{"compound": "Al2O3/crystalline NbYN2 interface, with 2 O/nm² at the interface", "method": "r2SCAN with HSE06 band edges", "remark": "a learned potential made the glass; doubtful", "barrier height ΦBp [eV]": 4.553}
{"compound": "Al3Re on amorphous HfSiO4", "method": "r2SCAN with HSE06 band edges", "remark": "a learned potential made the glass; doubtful", "barrier height ΦBp [eV]": 4.742}
{"compound": "Hf0.6Al0.4O1.8 on 4H-SiC", "method": "r2SCAN with hybrid band edges", "remark": "a learned potential made the glass", "valence band offset (hole barrier) [eV]": 2.29}
{"compound": "Y2Zr2O7 on 4H-SiC", "method": "r2SCAN with hybrid band edges", "remark": "a learned potential made the glass", "valence band offset (hole barrier) [eV]": 2.44}
{"compound": "Si0.2Ti0.8O2 on 4H-SiC", "method": "r2SCAN with hybrid band edges", "remark": "a learned potential made the glass", "valence band offset (hole barrier) [eV]": 2.123}
{"compound": "HfO2/crystalline Nb3MoC4 interface, with 2 O/nm² at the interface", "method": "r2SCAN with HSE06 band edges", "remark": "a learned potential made the glass; doubtful", "barrier height ΦBp [eV]": 2.907}
{"compound": "largely disordered IrPb on amorphous Al2O3", "method": "r2SCAN with HSE06 band edges", "remark": "a learned potential made the glass; doubtful", "barrier height ΦBp [eV]": 4.137}
{"compound": "Sc0.6Al0.4O0.91N0.39 on 4H-SiC", "method": "r2SCAN with hybrid band edges", "remark": "a learned potential made the glass", "valence band offset (hole barrier) [eV]": 1.025}
{"compound": "monolayer BiOCl contacted by Sb(0001)", "method": "r2SCAN+rVV10 with HSE06 band edges", "remark": "this method failed a lab check: a barrier's change between two contacts, against spectra", "barrier height ΦBp [eV]": 3.538}
{"compound": "Ga0.7Si0.3O1.65 on 4H-SiC", "method": "r2SCAN with hybrid band edges", "remark": "a learned potential made the glass", "valence band offset (hole barrier) [eV]": 2.94}
{"compound": "amorphous Si0.9Al0.1O0.43N1.01 on 4H-SiC", "method": "r2SCAN with hybrid band edges", "remark": "a learned potential made the glass", "valence band offset (hole barrier) [eV]": 0.698}
{"compound": "La0.8Be0.2O1.4 on 4H-SiC", "method": "r2SCAN with hybrid band edges", "remark": "a learned potential made the glass", "valence band offset (hole barrier) [eV]": 1.788}